First-principles data

crystal; symmetry; theory; result
tetragonal TiBi4; No. 124; r2SCAN+rVV10; "Drude plasma energy ħΩ_p 3.82 eV; rms band velocity at the Fermi level 5.09 ×10⁵ m/s; product of electrical resistivity ρ and carrier mean free path λ 18.9 ×10⁻¹⁶ Ω m²; minimum plasma frequency 3.09 eV; ħω_p (max) 4.95 eV; ρλ along the most favorable axis 12.5 ×10⁻¹⁶ Ω m²"
tetragonal ScPd15Zn4; No. 123; r²SCAN; "Drude plasma energy ħΩ_p 4.16 eV; rms band velocity at the Fermi level 3.20 ×10⁵ m/s; product of electrical resistivity ρ and carrier mean free path λ 11.1 ×10⁻¹⁶ Ω m²; minimum plasma frequency 3.47 eV; ħω_p (max) 4.46 eV; ρλ along the most favorable axis 9.91 ×10⁻¹⁶ Ω m²"
AgSnGeS4; Imma; r²SCAN; "Drude plasma energy ħΩ_p 2.24 eV; rms band velocity at the Fermi level 3.20 ×10⁵ m/s; product of electrical resistivity ρ and carrier mean free path λ 32.4 ×10⁻¹⁶ Ω m²; minimum plasma frequency 2.06 eV; ħω_p (max) 2.39 eV; ρλ along the most favorable axis 29.5 ×10⁻¹⁶ Ω m²"
monoclinic RbCuCrTe2S; No. 11; r2SCAN+rVV10; "Drude plasma energy ħΩ_p 2.37 eV; rms band velocity at the Fermi level 4.08 ×10⁵ m/s; product of electrical resistivity ρ and carrier mean free path λ 38.4 ×10⁻¹⁶ Ω m²; minimum plasma frequency 0.32 eV; ħω_p (max) 3.51 eV; ρλ along the most favorable axis 19.5 ×10⁻¹⁶ Ω m²"
tetragonal VMo2Mn5B2; No. 127; r²SCAN; "Drude plasma energy ħΩ_p 2.64 eV; rms band velocity at the Fermi level 2.10 ×10⁵ m/s; product of electrical resistivity ρ and carrier mean free path λ 16.8 ×10⁻¹⁶ Ω m²; minimum plasma frequency 2.20 eV; ħω_p (max) 3.35 eV; ρλ along the most favorable axis 10.8 ×10⁻¹⁶ Ω m²"
hexagonal Nb2Fe3Pt; No. 194; r²SCAN; "Drude plasma energy ħΩ_p 2.46 eV; rms band velocity at the Fermi level 1.74 ×10⁵ m/s; product of electrical resistivity ρ and carrier mean free path λ 15.6 ×10⁻¹⁶ Ω m²; minimum plasma frequency 1.78 eV; ħω_p (max) 2.74 eV; ρλ along the most favorable axis 12.9 ×10⁻¹⁶ Ω m²"
Mo3Al8; C2/m; r²SCAN; "Drude plasma energy ħΩ_p 0.51 eV; rms band velocity at the Fermi level 2.11 ×10⁵ m/s; product of electrical resistivity ρ and carrier mean free path λ 459 ×10⁻¹⁶ Ω m²; minimum plasma frequency 0.39 eV; ħω_p (max) 0.60 eV; ρλ along the most favorable axis 359 ×10⁻¹⁶ Ω m²"
orthorhombic Pt2Cu5Ge; No. 55; r²SCAN; "Drude plasma energy ħΩ_p 4.76 eV; rms band velocity at the Fermi level 5.54 ×10⁵ m/s; product of electrical resistivity ρ and carrier mean free path λ 13.0 ×10⁻¹⁶ Ω m²; minimum plasma frequency 4.43 eV; ħω_p (max) 5.37 eV; ρλ along the most favorable axis 10.6 ×10⁻¹⁶ Ω m²"
ScTiCu4ZnGa; P4/mmm; r²SCAN; "Drude plasma energy ħΩ_p 4.17 eV; rms band velocity at the Fermi level 5.19 ×10⁵ m/s; product of electrical resistivity ρ and carrier mean free path λ 15.4 ×10⁻¹⁶ Ω m²; minimum plasma frequency 4.14 eV; ħω_p (max) 4.22 eV; ρλ along the most favorable axis 15.2 ×10⁻¹⁶ Ω m²"
orthorhombic ScIrZn2; No. 59; r²SCAN; "Drude plasma energy ħΩ_p 4.17 eV; rms band velocity at the Fermi level 4.79 ×10⁵ m/s; product of electrical resistivity ρ and carrier mean free path λ 15.2 ×10⁻¹⁶ Ω m²; minimum plasma frequency 3.99 eV; ħω_p (max) 4.29 eV; ρλ along the most favorable axis 14.3 ×10⁻¹⁶ Ω m²"
hexagonal ErCo3B2; No. 191; r²SCAN; "Drude plasma energy ħΩ_p 3.50 eV; rms band velocity at the Fermi level 3.80 ×10⁵ m/s; product of electrical resistivity ρ and carrier mean free path λ 16.9 ×10⁻¹⁶ Ω m²; minimum plasma frequency 2.75 eV; ħω_p (max) 4.67 eV; ρλ along the most favorable axis 10.1 ×10⁻¹⁶ Ω m²"
rhombohedral Li2SrAg2Sb2; No. 166; r²SCAN; "Drude plasma energy ħΩ_p 1.24 eV; rms band velocity at the Fermi level 4.11 ×10⁵ m/s; product of electrical resistivity ρ and carrier mean free path λ 144 ×10⁻¹⁶ Ω m²; minimum plasma frequency 1.01 eV; ħω_p (max) 1.34 eV; ρλ along the most favorable axis 130 ×10⁻¹⁶ Ω m²"
monoclinic Ca8NiAu2; No. 12; r²SCAN; "Drude plasma energy ħΩ_p 2.47 eV; rms band velocity at the Fermi level 3.46 ×10⁵ m/s; product of electrical resistivity ρ and carrier mean free path λ 30.0 ×10⁻¹⁶ Ω m²; minimum plasma frequency 2.12 eV; ħω_p (max) 2.70 eV; ρλ along the most favorable axis 25.6 ×10⁻¹⁶ Ω m²"
rhombohedral Mg4Pd2CuAg; No. 166; r²SCAN; "Drude plasma energy ħΩ_p 7.96 eV; rms band velocity at the Fermi level 11.1 ×10⁵ m/s; product of electrical resistivity ρ and carrier mean free path λ 8.80 ×10⁻¹⁶ Ω m²; minimum plasma frequency 7.82 eV; ħω_p (max) 8.02 eV; ρλ along the most favorable axis 8.67 ×10⁻¹⁶ Ω m²"
YRuPtGe2; I-4m2; r²SCAN; "Drude plasma energy ħΩ_p 4.13 eV; rms band velocity at the Fermi level 5.33 ×10⁵ m/s; product of electrical resistivity ρ and carrier mean free path λ 17.5 ×10⁻¹⁶ Ω m²; minimum plasma frequency 3.47 eV; ħω_p (max) 5.21 eV; ρλ along the most favorable axis 12.1 ×10⁻¹⁶ Ω m²"
trigonal Ti3NbGa2N2; No. 156; r²SCAN; "Drude plasma energy ħΩ_p 3.58 eV; rms band velocity at the Fermi level 3.67 ×10⁵ m/s; product of electrical resistivity ρ and carrier mean free path λ 15.0 ×10⁻¹⁶ Ω m²; minimum plasma frequency 2.36 eV; ħω_p (max) 4.06 eV; ρλ along the most favorable axis 12.1 ×10⁻¹⁶ Ω m²"
orthorhombic Ca2AuSi3; No. 69; r²SCAN; "Drude plasma energy ħΩ_p 2.03 eV; rms band velocity at the Fermi level 5.46 ×10⁵ m/s; product of electrical resistivity ρ and carrier mean free path λ 66.2 ×10⁻¹⁶ Ω m²; minimum plasma frequency 1.63 eV; ħω_p (max) 2.39 eV; ρλ along the most favorable axis 49.8 ×10⁻¹⁶ Ω m²"
cubic Ra2SrRuO6; No. 225; r²SCAN; "Drude plasma energy ħΩ_p 0.74 eV; rms band velocity at the Fermi level 0.87 ×10⁵ m/s; product of electrical resistivity ρ and carrier mean free path λ 91.3 ×10⁻¹⁶ Ω m²"
UCoB4; Pbam; r²SCAN; "Drude plasma energy ħΩ_p 1.27 eV; rms band velocity at the Fermi level 1.31 ×10⁵ m/s; product of electrical resistivity ρ and carrier mean free path λ 42.8 ×10⁻¹⁶ Ω m²; minimum plasma frequency 0.84 eV; ħω_p (max) 1.56 eV; ρλ along the most favorable axis 26.9 ×10⁻¹⁶ Ω m²"
orthorhombic La2TaNbN5; No. 36; r²SCAN; "Drude plasma energy ħΩ_p 1.88 eV; rms band velocity at the Fermi level 2.50 ×10⁵ m/s; product of electrical resistivity ρ and carrier mean free path λ 38.1 ×10⁻¹⁶ Ω m²; minimum plasma frequency 1.45 eV; ħω_p (max) 2.30 eV; ρλ along the most favorable axis 23.5 ×10⁻¹⁶ Ω m²"
tetragonal Y6CoZn; No. 139; r²SCAN; "Drude plasma energy ħΩ_p 1.73 eV; rms band velocity at the Fermi level 1.95 ×10⁵ m/s; product of electrical resistivity ρ and carrier mean free path λ 34.4 ×10⁻¹⁶ Ω m²; minimum plasma frequency 1.27 eV; ħω_p (max) 1.92 eV; ρλ along the most favorable axis 28.8 ×10⁻¹⁶ Ω m²"
monoclinic Na3CeMn2Se6; No. 12; r²SCAN; "Drude plasma energy ħΩ_p 1.10 eV; rms band velocity at the Fermi level 1.86 ×10⁵ m/s; product of electrical resistivity ρ and carrier mean free path λ 79.5 ×10⁻¹⁶ Ω m²; minimum plasma frequency 0.54 eV; ħω_p (max) 1.35 eV; ρλ along the most favorable axis 54.5 ×10⁻¹⁶ Ω m²"
tetragonal Sc2OsZn; No. 123; r²SCAN; "Drude plasma energy ħΩ_p 4.75 eV; rms band velocity at the Fermi level 5.44 ×10⁵ m/s; product of electrical resistivity ρ and carrier mean free path λ 12.4 ×10⁻¹⁶ Ω m²; minimum plasma frequency 4.43 eV; ħω_p (max) 5.31 eV; ρλ along the most favorable axis 10.1 ×10⁻¹⁶ Ω m²"
tetragonal Ti2PdIn; No. 123; r²SCAN; "Drude plasma energy ħΩ_p 3.52 eV; rms band velocity at the Fermi level 4.19 ×10⁵ m/s; product of electrical resistivity ρ and carrier mean free path λ 17.6 ×10⁻¹⁶ Ω m²; minimum plasma frequency 2.53 eV; ħω_p (max) 3.92 eV; ρλ along the most favorable axis 14.0 ×10⁻¹⁶ Ω m²"
tetragonal CrFeIr2; No. 123; r²SCAN; "Drude plasma energy ħΩ_p 4.28 eV; rms band velocity at the Fermi level 4.43 ×10⁵ m/s; product of electrical resistivity ρ and carrier mean free path λ 12.6 ×10⁻¹⁶ Ω m²; minimum plasma frequency 3.82 eV; ħω_p (max) 4.49 eV; ρλ along the most favorable axis 11.9 ×10⁻¹⁶ Ω m²"
monoclinic HfNi11P; No. 12; r²SCAN; "Drude plasma energy ħΩ_p 3.15 eV; rms band velocity at the Fermi level 2.04 ×10⁵ m/s; product of electrical resistivity ρ and carrier mean free path λ 12.7 ×10⁻¹⁶ Ω m²; minimum plasma frequency 2.69 eV; ħω_p (max) 3.47 eV; ρλ along the most favorable axis 10.2 ×10⁻¹⁶ Ω m²"
tetragonal RhPdAl2; No. 123; r²SCAN; "Drude plasma energy ħΩ_p 6.61 eV; rms band velocity at the Fermi level 7.46 ×10⁵ m/s; product of electrical resistivity ρ and carrier mean free path λ 9.00 ×10⁻¹⁶ Ω m²; minimum plasma frequency 5.04 eV; ħω_p (max) 7.27 eV; ρλ along the most favorable axis 7.24 ×10⁻¹⁶ Ω m²"
orthorhombic NpIr5P2; No. 71; r²SCAN; "Drude plasma energy ħΩ_p 2.61 eV; rms band velocity at the Fermi level 3.79 ×10⁵ m/s; product of electrical resistivity ρ and carrier mean free path λ 29.2 ×10⁻¹⁶ Ω m²; minimum plasma frequency 1.80 eV; ħω_p (max) 3.28 eV; ρλ along the most favorable axis 19.7 ×10⁻¹⁶ Ω m²"
tetragonal La2Ir3PtSb4; No. 115; r²SCAN; "Drude plasma energy ħΩ_p 3.76 eV; rms band velocity at the Fermi level 4.54 ×10⁵ m/s; product of electrical resistivity ρ and carrier mean free path λ 16.6 ×10⁻¹⁶ Ω m²; minimum plasma frequency 2.53 eV; ħω_p (max) 4.25 eV; ρλ along the most favorable axis 13.4 ×10⁻¹⁶ Ω m²"
tetragonal Ti3Ag; No. 129; r²SCAN; "Drude plasma energy ħΩ_p 3.60 eV; rms band velocity at the Fermi level 2.93 ×10⁵ m/s; product of electrical resistivity ρ and carrier mean free path λ 12.3 ×10⁻¹⁶ Ω m²; minimum plasma frequency 2.83 eV; ħω_p (max) 3.93 eV; ρλ along the most favorable axis 10.3 ×10⁻¹⁶ Ω m²"
rhombohedral Pd12Au6Sn; No. 148; r²SCAN; "Drude plasma energy ħΩ_p 3.89 eV; rms band velocity at the Fermi level 3.88 ×10⁵ m/s; product of electrical resistivity ρ and carrier mean free path λ 16.3 ×10⁻¹⁶ Ω m²; minimum plasma frequency 3.40 eV; ħω_p (max) 4.73 eV; ρλ along the most favorable axis 11.4 ×10⁻¹⁶ Ω m²"
monoclinic Pd6Cu2Zn; No. 12; r²SCAN; "Drude plasma energy ħΩ_p 4.08 eV; rms band velocity at the Fermi level 3.60 ×10⁵ m/s; product of electrical resistivity ρ and carrier mean free path λ 13.3 ×10⁻¹⁶ Ω m²; minimum plasma frequency 3.64 eV; ħω_p (max) 4.37 eV; ρλ along the most favorable axis 11.0 ×10⁻¹⁶ Ω m²"